CrCo2Pt3 in No. 65
functional: DFT (r2SCAN)
mean net atomic charge of Cr from Bader analysis: 1.04 e
mean net atomic charge of Co from Bader analysis: 0.56 e
mean net atomic charge of Pt from Bader analysis: -0.72 e

MgIrZnSi in No. 186
functional: DFT (r2SCAN)
mean net atomic charge of Mg from Bader analysis: 1.62 e
mean net atomic charge of Ir from Bader analysis: -2.63 e
mean net atomic charge of Zn from Bader analysis: 0.13 e
mean net atomic charge of Si from Bader analysis: 0.88 e

Y7Ni2Se2 in No. 44
functional: DFT (r2SCAN)
mean net atomic charge of Y from Bader analysis: 1.25 e
mean net atomic charge of Ni from Bader analysis: -2.64 e
mean net atomic charge of Se from Bader analysis: -1.64 e

TlHgSbCl6 in No. 163
functional: r2SCAN+rVV10
mean net atomic charge of Tl from Bader analysis: 0.79 e
mean net atomic charge of Hg from Bader analysis: 0.97 e
mean net atomic charge of Sb from Bader analysis: 1.70 e
mean net atomic charge of Cl from Bader analysis: -0.58 e

Na5P3O10 in C2/c
functional: DFT (r2SCAN)
mean net atomic charge of Na from Bader analysis: 0.90 e
mean net atomic charge of P from Bader analysis: 3.85 e
mean net atomic charge of O from Bader analysis: -1.60 e

EuCu2Sb2 in No. 129
functional: DFT (r2SCAN)
mean net atomic charge of Eu from Bader analysis: 1.38 e
mean net atomic charge of Cu from Bader analysis: -0.14 e
mean net atomic charge of Sb from Bader analysis: -0.55 e

Tb7PtI12 in No. 148
functional: r2SCAN+rVV10
mean net atomic charge of Tb from Bader analysis: 1.66 e
mean net atomic charge of Pt from Bader analysis: -3.13 e
mean net atomic charge of I from Bader analysis: -0.71 e

AgZn2WO6 in C2/m
functional: DFT (r2SCAN)
mean net atomic charge of Ag from Bader analysis: 1.02 e
mean net atomic charge of Zn from Bader analysis: 1.39 e
mean net atomic charge of W from Bader analysis: 3.15 e
mean net atomic charge of O from Bader analysis: -1.16 e

K2NpTaO6 in Fm-3m
functional: r2SCAN+U
mean net atomic charge of K from Bader analysis: 0.84 e
mean net atomic charge of Np from Bader analysis: 2.74 e
mean net atomic charge of Ta from Bader analysis: 3.03 e
mean net atomic charge of O from Bader analysis: -1.24 e

Y2Rh3Si5 in No. 15
functional: DFT (r2SCAN)
mean net atomic charge of Y from Bader analysis: 1.73 e
mean net atomic charge of Rh from Bader analysis: -1.35 e
mean net atomic charge of Si from Bader analysis: 0.12 e

Y11Ni4Ge6 in No. 12
functional: DFT (r2SCAN)
mean net atomic charge of Y from Bader analysis: 1.51 e
mean net atomic charge of Ni from Bader analysis: -1.18 e
mean net atomic charge of Ge from Bader analysis: -1.98 e

CuZn2MnSe4 in I-42m
functional: DFT (r2SCAN)
mean net atomic charge of Cu from Bader analysis: 0.50 e
mean net atomic charge of Zn from Bader analysis: 0.82 e
mean net atomic charge of Mn from Bader analysis: 1.13 e
mean net atomic charge of Se from Bader analysis: -0.82 e

ZrNiAuIn in No. 216
functional: DFT (r2SCAN)
mean net atomic charge of Zr from Bader analysis: 1.63 e
mean net atomic charge of Ni from Bader analysis: -0.67 e
mean net atomic charge of Au from Bader analysis: -1.27 e
mean net atomic charge of In from Bader analysis: 0.31 e

Sr4ZnIn3 in No. 123
functional: DFT (r2SCAN)
mean net atomic charge of Sr from Bader analysis: 1.27 e
mean net atomic charge of Zn from Bader analysis: -1.23 e
mean net atomic charge of In from Bader analysis: -1.28 e

Ti2Pt2Au in P4/mbm
functional: DFT (r2SCAN)
mean net atomic charge of Ti from Bader analysis: 1.59 e
mean net atomic charge of Pt from Bader analysis: -1.32 e
mean net atomic charge of Au from Bader analysis: -0.53 e

Ag4IBrCl2 in I-4
functional: r2SCAN+rVV10
mean net atomic charge of Ag from Bader analysis: 0.50 e
mean net atomic charge of I from Bader analysis: -0.32 e
mean net atomic charge of Br from Bader analysis: -0.49 e
mean net atomic charge of Cl from Bader analysis: -0.59 e

barium cobalt vanadate in No. 148
functional: r2SCAN+U
mean net atomic charge of Ba from Bader analysis: 1.67 e
mean net atomic charge of Co from Bader analysis: 1.46 e
mean net atomic charge of V from Bader analysis: 2.24 e
mean net atomic charge of O from Bader analysis: -1.13 e

Y3ScIn4 in No. 123
functional: DFT (r2SCAN)
mean net atomic charge of Y from Bader analysis: 1.38 e
mean net atomic charge of Sc from Bader analysis: 1.34 e
mean net atomic charge of In from Bader analysis: -1.37 e

K3ZnF6 in No. 14
functional: DFT (r2SCAN)
mean net atomic charge of K from Bader analysis: 0.90 e
mean net atomic charge of Zn from Bader analysis: 1.72 e
mean net atomic charge of F from Bader analysis: -0.74 e

Ca3LaIn4 in No. 166
functional: DFT (r2SCAN)
mean net atomic charge of Ca from Bader analysis: 1.31 e
mean net atomic charge of La from Bader analysis: 1.21 e
mean net atomic charge of In from Bader analysis: -1.29 e

C13H12N4O7 in No. 2
functional: r2SCAN+rVV10
mean net atomic charge of C from Bader analysis: 0.37 e
mean net atomic charge of H from Bader analysis: 0.25 e
mean net atomic charge of O from Bader analysis: -0.82 e
mean net atomic charge of N from Bader analysis: -0.51 e

Zr3Mn7Fe2 in No. 166
functional: DFT (r2SCAN)
mean net atomic charge of Zr from Bader analysis: 1.31 e
mean net atomic charge of Mn from Bader analysis: -0.38 e
mean net atomic charge of Fe from Bader analysis: -0.64 e

SrMg2Ga in P4/nmm
functional: DFT (r2SCAN)
mean net atomic charge of Sr from Bader analysis: 1.27 e
mean net atomic charge of Mg from Bader analysis: 0.71 e
mean net atomic charge of Ga from Bader analysis: -2.69 e

beta-molybdenum diboride in No. 166
functional: DFT (r2SCAN)
mean net atomic charge of Mo from Bader analysis: 0.97 e
mean net atomic charge of B from Bader analysis: -0.48 e